{"formula": "trigonal Pt5PdBa3", "sg": "P-3m1", "xc": "DFT (r2SCAN)", "unit cell volume (Z = 2) [Å³]": 383.2, "volume per atom [Å³]": 21.29}
{"formula": "monoclinic C2H6Hg", "sg": "P2_1/c", "xc": "rVV10", "unit cell volume [Å³]": 381.8, "number of formula units Z": 4, "volume per atom [Å³]": 10.60}
{"formula": "Sr3Ga2O6", "sg": "R-3c", "xc": "hybrid DFT (HSE06)", "unit cell volume (hexagonal axes, Z = 18) [Å³]": 3202}
{"formula": "monoclinic Na2SiN2", "sg": "C2/m", "xc": "DFT (r2SCAN)", "unit cell volume (10 atoms) [Å³]": 154.9}
{"formula": "cubic Ge3P4", "sg": "P-43m", "xc": "PET-OMAD-S (machine-learned potential)", "unit cell volume (Z = 1) [Å³]": 137.8}
{"formula": "cubic SnPd2Mg", "sg": "Fm-3m", "xc": "BEEF-vdW", "unit cell volume (16 atoms) [Å³]": 280.7}
{"formula": "simple cubic Bi", "sg": "Pm-3m", "xc": "r2SCAN+rVV10", "unit cell volume [Å³]": 34.02, "number of atoms in the cell": 1}
{"formula": "orthorhombic Pb2Hf", "sg": "Cmcm", "xc": "hybrid DFT (HSE06)", "unit cell volume [Å³]": 299.3, "number of formula units Z": 4}
{"formula": "triclinic GaZnAuTi", "sg": "P-1", "xc": "DFT-PBEsol", "unit cell volume (Z = 1) [Å³]": 61.38}
{"formula": "trigonal Co2TiP2", "sg": "P-3m1", "xc": "DFT (r2SCAN)", "unit cell volume [Å³]": 64.09, "number of formula units Z": 1, "volume per atom [Å³]": 12.82}
{"formula": "orthorhombic Pb5C3Ge2", "sg": "Imm2", "xc": "PET-OMat-S (machine-learned potential)", "unit cell volume [Å³]": 483.1, "number of formula units Z": 2}
{"formula": "monoclinic PtCuO4", "sg": "P2_1/c", "xc": "DFT (r2SCAN)", "unit cell volume [Å³]": 122.6, "number of atoms in the cell": 12}
{"formula": "trigonal In2BNAs2", "sg": "P3m1", "xc": "DFT-PBEsol", "unit cell volume (6 atoms) [Å³]": 114.8, "volume per atom [Å³]": 19.14}
{"formula": "half-Heusler IrZrAs", "xc": "AM05", "unit cell volume [Å³]": 224.9, "number of atoms in the cell": 12}
{"formula": "monoclinic Ni2AgCoGe4", "sg": "Pm", "xc": "DFT-PBE", "unit cell volume [Å³]": 119.7, "number of atoms in the cell": 8, "volume per atom [Å³]": 14.96}
{"formula": "trigonal Li7Si2", "sg": "P-3m1", "xc": "DFT (r2SCAN)", "unit cell volume [Å³]": 133.2, "number of formula units Z": 1}
{"formula": "elpasolite LuNaCs2Br6", "sg": "Fm-3m", "xc": "DFT (r2SCAN)", "unit cell volume (40 atoms) [Å³]": 1422}
{"formula": "rhombohedral PuU3Cs2O12", "sg": "R-3m", "xc": "r2SCAN+U", "unit cell volume (hexagonal axes) [Å³]": 1064, "number of atoms in the cell": 54, "volume per atom [Å³]": 19.70}
{"formula": "Al7P2As3Bi2", "sg": "R3m", "xc": "GFN1-xTB (tight binding)", "unit cell volume (hexagonal axes, 42 atoms) [Å³]": 1067, "volume per atom [Å³]": 25.41}
{"formula": "orthorhombic Al2NiZr", "sg": "Pnma", "xc": "DFT (r2SCAN)", "unit cell volume (16 atoms) [Å³]": 251.4, "volume per atom [Å³]": 15.71}
{"formula": "rhombohedral WHfCSi", "sg": "R3m", "xc": "DFT-PBEsol", "unit cell volume (hexagonal axes) [Å³]": 168.0, "number of formula units Z": 3, "volume per atom [Å³]": 14.00}
{"formula": "tetragonal AlLiS2", "sg": "I-42d", "xc": "PET-OMAD-S (machine-learned potential)", "unit cell volume [Å³]": 312.5, "number of atoms in the cell": 16, "volume per atom [Å³]": 19.53}
{"formula": "tetragonal ScSeF", "sg": "I4/m", "xc": "DFT (r2SCAN)", "unit cell volume (24 atoms) [Å³]": 456.5, "volume per atom [Å³]": 19.02}
{"formula": "triclinic Zr2PbCaO6", "sg": "P1", "xc": "DFT (r2SCAN)", "unit cell volume (Z = 4) [Å³]": 552.4}